First-principles data

Within PET-MAD-S 1.6 (machine-learned potential), BaSrCuAs₂ (Cmc2₁) (+1.5% [001]/[010] shear strain) (remark: doubtful: it relaxed to a cell whose proportions differ from the given one's by over 8%) is found to have an energy relative to the unstrained cell of 0.469 meV/atom and a shear stress of 0.270 GPa.

Within DFT-r2SCAN, Na2Fe2OTe2 (I4/mmm) (on the lattice of Na2Fe2OSe2) is found to have a lowest optical phonon at the zone centre (negative if imaginary) of 85.50 cm⁻¹.

Within DFT-r2SCAN, LaYInGa (P4mm) is found to have a colour CIELAB (L*) of 83, a colour CIELAB (a*) of -1, a colour CIELAB (b*) of 2 and a colour CIELAB (C*) of 2.

AgAuS₂ (C2/m) (at T = 600 K) was studied in r2SCAN+rVV10, where its lattice thermal conductivity (a) equals 0.57 W/(m K), its lattice thermal conductivity (b) equals 2.7 W/(m K) and its lattice thermal conductivity (c) equals 1.6 W/(m K).

Holes in K₄P₃ (Cmcm) was studied in HSE06 with spin–orbit coupling, where its Seebeck coefficient at 300 K (doping 1e+18 per cm³) equals 0 μV/K, its Seebeck coefficient at 300 K (doping 1e+19 per cm³) equals 0 μV/K, its Seebeck coefficient at 300 K (doping 1e+20 per cm³) equals 0 μV/K and its Seebeck coefficient at 300 K (doping 1e+21 per cm³) equals -2 μV/K.

KBiCl6 (R-3m) was studied in DFT-HSE06, where its volume equals 35 Å³ per atom.

Within r2SCAN with HSE06 band edges, a Cu(Mg) center in magnesium metaphosphate (C2/c) (4c (0.25, 0.25, 0)) is found to have a unpaired electrons (charge +1) of 2, a unpaired electrons (charge 0) of 1 and a unpaired electrons (charge -1) of 0.00.

CaMg₄Ga₂ (Cmmm) was studied in DFT-r2SCAN, where its elastic constant (C11) equals 76.9 GPa, its elastic constant (C12) equals 34.1 GPa, its elastic constant (C13) equals 18.4 GPa, its elastic constant (C22) equals 71.6 GPa, its elastic constant (C23) equals 35.3 GPa and its elastic constant (C33) equals 76.1 GPa.